Simulation summary

When HfSeH$_{2}$ (Pmn2$_{1}$) (under uniaxial strain of -1% in the [100] direction) is calculated with PET-OMAD-S (machine-learned potential), the softest optical mode frequency at q = 0 (negative if unstable) is 101.8 cm^-1.
When Nb$_{7}$Mo (P4/mmm) is calculated with PBEsol, the softest optical mode frequency at q = 0 (negative if unstable) is 111.8 cm^-1.
We ran PET-OMat-S (machine-learned potential) on KMgAgTe$_{2}$ (I-4m2) and found that its softest optical mode frequency at q = 0 (negative if unstable) is 44.40 cm^-1.
When AuPdIn$_{2}$ (Pm) is calculated with PBEsol (remark: doubtful: it relaxed to a cell whose proportions differ from the given one's by over 8%), the softest optical mode frequency at q = 0 (negative if unstable) is 56.32 cm^-1.
We ran PBEsol on AgF$_{2}$H (P6$_{3}$/mmc) (applied [1-100]–[0001] shear of +1.5%) and found that its softest optical mode frequency at q = 0 (negative if unstable) is 24.19 cm^-1, its relative permittivity ε$_{r}$ (electronic contribution, averaged over directions) is 2.482 and its mean long-wavelength refractive index is 1.575.
We ran r2SCAN on Rb$_{2}$LiAlF$_{6}$ (P-3m1) and found that its softest optical mode frequency at q = 0 (negative if unstable) is 48.52 cm^-1.
When Ni$_{8}$Ga (I4/mmm) is calculated with PBEsol, the softest optical mode frequency at q = 0 (negative if unstable) is 167.3 cm^-1.
We ran PBEsol on calcite calcium carbonate (pressurized to 5 GPa) and found that its softest optical mode frequency at q = 0 (negative if unstable) is 57.87 cm^-1.
When ZnSb2 (Pna21) is calculated with PET-MAD-S 1.6 (machine-learned potential), the softest optical mode frequency at q = 0 (negative if unstable) is 38.33 cm^-1.
When LaCr$_{2}$Si$_{2}$C (P4/mmm) (uniaxial strain ∥ [001]: +1%, transverse dimensions constant) is calculated with HSE06, the softest optical mode frequency at q = 0 (negative if unstable) is 167.7 cm^-1.
When BaLuO$_{6}$Br (P312) is calculated with PBEsol, the softest optical mode frequency at q = 0 (negative if unstable) is 35.40 cm^-1.
We ran PBEsol on YLuPSbO$_{8}$ (I-4m2) (fixed YLuPAsO$_{8}$ cell) and found that its softest optical mode frequency at q = 0 (negative if unstable) is -72.05 cm^-1, its relative permittivity ε$_{r}$ (electronic contribution, averaged over directions) is 3.744, its mean long-wavelength refractive index is 1.935 and its birefringence (n$_{e}$ − n$_{o}$) is 0.110.
When AgCu$_{2}$Al$_{4}$ (I4/mmm) is calculated with MACE-MPA-0 (machine-learned potential), the softest optical mode frequency at q = 0 (negative if unstable) is -80.18 cm^-1.
We ran PBEsol on Mg$_{2}$Zn$_{2}$OTe$_{3}$ (Cm) and found that its softest optical mode frequency at q = 0 (negative if unstable) is -154.5 cm^-1.
We ran PET-OMAD-S (machine-learned potential) on AgSn$_{2}$ (Fm-3m) and found that its softest optical mode frequency at q = 0 (negative if unstable) is 96.68 cm^-1.
When Hg5S4Te (R3m) is calculated with r2SCAN, the softest optical mode frequency at q = 0 (negative if unstable) is 12.27 cm^-1.
When MgS$_{2}$O$_{6}$ (R3) is calculated with HSE06+D3(BJ), the softest optical mode frequency at q = 0 (negative if unstable) is 122.0 cm^-1.
We ran r2SCAN on stannite BeCu$_{2}$SnSe$_{4}$ (I-42m) and found that its softest optical mode frequency at q = 0 (negative if unstable) is 66.68 cm^-1.
We ran SevenNet-0 (machine-learned potential) on ilmenite-type calcium metaplumbate (R-3) and found that its softest optical mode frequency at q = 0 (negative if unstable) is 91.03 cm^-1.
We ran PET-MAD-S 1.6 (machine-learned potential) on Pd5Cu4 (I4/mmm) and found that its softest optical mode frequency at q = 0 (negative if unstable) is 101.5 cm^-1.
When Mg$_{2}$Cd$_{2}$STe$_{3}$ (Pmm2) is calculated with r2SCAN, the softest optical mode frequency at q = 0 (negative if unstable) is 37.33 cm^-1.
We ran r2SCAN on Ga$_{2}$GeTe (I-42d) and found that its softest optical mode frequency at q = 0 (negative if unstable) is 61.29 cm^-1.
When MgHg$_{2}$S$_{3}$ (Cc) (uniaxial strain ∥ [010]: +3.6%, transverse dimensions constant) is calculated with MACE-MPA-0 (machine-learned potential), the softest optical mode frequency at q = 0 (negative if unstable) is 27.31 cm^-1.
When NaScAg$_{2}$Cl$_{6}$ (R3) is calculated with PET-OMAD-S (machine-learned potential), the softest optical mode frequency at q = 0 (negative if unstable) is 40.63 cm^-1.